First-principles data

| Compound | Symmetry | Case | Functional | Cutoff frequency for 50% of the phonon heat transport [cm^-1] | Cutoff frequency for 90% of the phonon heat transport [cm^-1] |
|---|---|---|---|---|---|
| GdOBr | P4/nmm | for T = 600 K | r²SCAN+rVV10 | 68 | 417 |
| ordered Ba$_{3}$Sb$_{0.5}$P$_{1.5}$ | P2$_{1}$/m | for T = 600 K | r²SCAN+rVV10 | 27 | 75 |
| NdAl3(BO3)4 | R32 | at 300 K | r2SCAN meta-GGA | 105 | 267 |
| V$_{2}$AlC MAX phase | - | for T = 300 K | r2SCAN meta-GGA | 212 | 285 |